DFT-r2SCAN predicts that the V-Ni-Rh compound V$_{2}$NiRh$_{5}$ (space group #139) has a V$_{zz}$ at the V nucleus of 1.40 ×10²¹ V/m², an EFG asymmetry (V) of 0.36, an absolute value of the nuclear quadrupole coupling constant of vanadium of 1.76 MHz, a highest-frequency V NQR line of 0.372 MHz, a V$_{zz}$ at the Ni nucleus of 0.20 ×10²¹ V/m² and an EFG asymmetry (Ni) of 0.00. DFT-r2SCAN predicts that the Y-Pd compound Y$_{2}$Pd (space group #139) has a V$_{zz}$ at the Y nucleus of 3.20 ×10²¹ V/m², an EFG asymmetry (Y) of 0.00, a V$_{zz}$ at the Pd nucleus of -1.70 ×10²¹ V/m², an EFG asymmetry (Pd) of 0.00, an absolute value of the nuclear quadrupole coupling constant of palladium of 27.2 MHz and a highest-frequency Pd NQR line of 8.15 MHz. r²SCAN+rVV10 gives Y5Si2Te2 (space group Cmce) a V$_{zz}$ at the Si nucleus of 2.45 ×10²¹ V/m², an EFG asymmetry (Si) of 0.08, a V$_{zz}$ at the Te nucleus of -1.85 ×10²¹ V/m² and an EFG asymmetry (Te) of 0.73. r²SCAN+rVV10 gives Tl$_{4}$TeBr$_{2}$ (space group #122) a V$_{zz}$ at the Tl nucleus of -11.8 ×10²¹ V/m², an EFG asymmetry (Tl) of 0.61, a V$_{zz}$ at the Te nucleus of -2.09 ×10²¹ V/m², an EFG asymmetry (Te) of 0.00, a V$_{zz}$ at the Br nucleus of 1.59 ×10²¹ V/m² and an EFG asymmetry (Br) of 0.40. r²SCAN+U predicts that K3MgTi7O16 (space group P1) has a V$_{zz}$ at the Mg nucleus of 0.65 ×10²¹ V/m², an EFG asymmetry (Mg) of 0.38, an absolute value of the nuclear quadrupole coupling constant of magnesium of 3.15 MHz and a highest-frequency Mg NQR line of 0.919 MHz. r²SCAN+rVV10 predicts that Rb4NaTl3Br8 (space group R-3m) has a V$_{zz}$ at the Na nucleus of 0.086 ×10²¹ V/m², an EFG asymmetry (Na) of 0.00, an absolute value of the nuclear quadrupole coupling constant of sodium of 0.216 MHz, a highest-frequency Na NQR line of 0.108 MHz, a V$_{zz}$ at the Tl nucleus of 2.37 ×10²¹ V/m² and an EFG asymmetry (Tl) of 0.85. DFT-r2SCAN gives the Sr-Ni-Ir compound SrNi$_{2}$Ir (space group #166) a V$_{zz}$ at the Sr nucleus of -10.1 ×10²¹ V/m², an EFG asymmetry (Sr) of 0.00, an absolute value of the nuclear quadrupole coupling constant of strontium of 74.6 MHz, a highest-frequency Sr NQR line of 12.4 MHz, a V$_{zz}$ at the Ni nucleus of -0.82 ×10²¹ V/m² and an EFG asymmetry (Ni) of 0.00. DFT-r2SCAN gives the Nb-W-Ir compound NbWIr$_{2}$ (space group #47) a V$_{zz}$ at the Nb nucleus of 2.36 ×10²¹ V/m², an EFG asymmetry (Nb) of 0.73, an absolute value of the nuclear quadrupole coupling constant of niobium of 18.3 MHz, a highest-frequency Nb NQR line of 2.91 MHz, a V$_{zz}$ at the W nucleus of -4.90 ×10²¹ V/m² and an EFG asymmetry (W) of 0.59. r²SCAN+U predicts that copper cobalt fluoride (Cu$_{3}$CoF$_{8}$) (space group #1) has a V$_{zz}$ at the Co nucleus of 8.89 ×10²¹ V/m², an EFG asymmetry (Co) of 0.30, an absolute value of the nuclear quadrupole coupling constant of cobalt of 90.3 MHz and a highest-frequency Co NQR line of 19.2 MHz. r²SCAN+rVV10 predicts that cesium indium bromide (CsInBr$_{3}$) (space group #2) has a V$_{zz}$ at the Cs nucleus of 3.98 ×10²¹ V/m², an EFG asymmetry (Cs) of 0.75, an absolute value of the nuclear quadrupole coupling constant of cesium of 0.330 MHz, a highest-frequency Cs NQR line of 0.066 MHz, a V$_{zz}$ at the In nucleus of -14.1 ×10²¹ V/m² and an EFG asymmetry (In) of 0.55. DFT-r2SCAN gives BaPbCr2O8 (space group C2/m) a V$_{zz}$ at the Cr nucleus of 1.44 ×10²¹ V/m², an EFG asymmetry (Cr) of 0.93, an absolute value of the nuclear quadrupole coupling constant of chromium of 5.21 MHz and a highest-frequency Cr NQR line of 2.96 MHz. DFT-r2SCAN gives LuAg(CO3)2 (space group C2/c) a V$_{zz}$ at the C nucleus of 2.84 ×10²¹ V/m² and an EFG asymmetry (C) of 0.17. DFT-r2SCAN gives the La-Ni compound La$_{2}$Ni (space group #63) a V$_{zz}$ at the Ni nucleus of 5.44 ×10²¹ V/m², an EFG asymmetry (Ni) of 0.96, an absolute value of the nuclear quadrupole coupling constant of nickel of 21.3 MHz and a highest-frequency Ni NQR line of 12.2 MHz. r²SCAN+U gives Sr2Ti2O5 (space group Pbam) a V$_{zz}$ at the Sr nucleus of 2.13 ×10²¹ V/m², an EFG asymmetry (Sr) of 0.02, an absolute value of the nuclear quadrupole coupling constant of strontium of 15.7 MHz, a highest-frequency Sr NQR line of 2.62 MHz, a V$_{zz}$ at the Ti nucleus of -2.51 ×10²¹ V/m² and an EFG asymmetry (Ti) of 0.98. r²SCAN+rVV10 predicts that potassium zinc arsenide (KZnAs) (space group #187) has a V$_{zz}$ at the K nucleus of -1.63 ×10²¹ V/m², an EFG asymmetry (K) of 0.00, an absolute value of the nuclear quadrupole coupling constant of potassium of 2.37 MHz, a highest-frequency K NQR line of 1.19 MHz, a V$_{zz}$ at the Zn nucleus of 12.7 ×10²¹ V/m² and an EFG asymmetry (Zn) of 0.00. DFT-r2SCAN predicts that the Y-Au-In compound YAu$_{4}$In (space group #123) has a V$_{zz}$ at the Y nucleus of -3.64 ×10²¹ V/m², an EFG asymmetry (Y) of 0.09, a V$_{zz}$ at the In nucleus of -4.60 ×10²¹ V/m², an EFG asymmetry (In) of 0.06, an absolute value of the nuclear quadrupole coupling constant of indium of 85.9 MHz and a highest-frequency In NQR line of 14.3 MHz. DFT-r2SCAN predicts that Mn2YGeN (space group Cmcm, orthorhombic) has a V$_{zz}$ at the Y nucleus of 2.13 ×10²¹ V/m², an EFG asymmetry (Y) of 0.60, a V$_{zz}$ at the Mn nucleus of 4.32 ×10²¹ V/m², an EFG asymmetry (Mn) of 0.78, an absolute value of the nuclear quadrupole coupling constant of manganese of 34.5 MHz and a highest-frequency Mn NQR line of 9.45 MHz. DFT-r2SCAN gives La3Mg4Sn4 (space group Immm) a V$_{zz}$ at the Mg nucleus of -0.72 ×10²¹ V/m², an EFG asymmetry (Mg) of 0.10, an absolute value of the nuclear quadrupole coupling constant of magnesium of 3.46 MHz and a highest-frequency Mg NQR line of 1.04 MHz. DFT-r2SCAN predicts that hafnium zirconium selenide (HfZr$_{2}$Se$_{4}$) (space group #12) has a V$_{zz}$ at the Hf nucleus of -19.8 ×10²¹ V/m², an EFG asymmetry (Hf) of 0.71, an absolute value of the nuclear quadrupole coupling constant of hafnium of 1614 MHz, a highest-frequency Hf NQR line of 327 MHz, a V$_{zz}$ at the Zr nucleus of -4.02 ×10²¹ V/m² and an EFG asymmetry (Zr) of 0.02. DFT-r2SCAN predicts that the Rb-Mg-Pb-Sn compound Rb$_{4}$Mg$_{2}$PbSn (space group #38) has a V$_{zz}$ at the Mg nucleus of -3.86 ×10²¹ V/m², an EFG asymmetry (Mg) of 0.11, an absolute value of the nuclear quadrupole coupling constant of magnesium of 18.6 MHz, a highest-frequency Mg NQR line of 5.55 MHz, a V$_{zz}$ at the Pb nucleus of 8.73 ×10²¹ V/m² and an EFG asymmetry (Pb) of 0.46. DFT-r2SCAN predicts that the Sr-Pd-Cu-Al compound SrPdCuAl (space group #160) has a V$_{zz}$ at the Al nucleus of 4.10 ×10²¹ V/m², an EFG asymmetry (Al) of 0.00, an absolute value of the nuclear quadrupole coupling constant of aluminum of 14.5 MHz and a highest-frequency Al NQR line of 4.36 MHz. r²SCAN+rVV10 gives the Na-Mg-Zn-Bi compound Na$_{2}$MgZnBi$_{2}$ (space group #72) a V$_{zz}$ at the Bi nucleus of -17.9 ×10²¹ V/m², an EFG asymmetry (Bi) of 0.68, an absolute value of the nuclear quadrupole coupling constant of bismuth of 183 MHz and a highest-frequency Bi NQR line of 29.4 MHz. DFT-r2SCAN predicts that the Mg-Ag-Sn compound Mg$_{8}$AgSn$_{2}$ (space group #12) has a V$_{zz}$ at the Ag nucleus of -2.13 ×10²¹ V/m², an EFG asymmetry (Ag) of 0.06, a V$_{zz}$ at the Sn nucleus of 2.28 ×10²¹ V/m² and an EFG asymmetry (Sn) of 0.47. r²SCAN+rVV10 predicts that lanthanum copper selenide (LaCuSe$_{2}$) (space group #14) has a V$_{zz}$ at the La nucleus of 8.13 ×10²¹ V/m², an EFG asymmetry (La) of 0.97, an absolute value of the nuclear quadrupole coupling constant of lanthanum of 40.5 MHz, a highest-frequency La NQR line of 7.81 MHz, a V$_{zz}$ at the Cu nucleus of 1.20 ×10²¹ V/m² and an EFG asymmetry (Cu) of 0.04.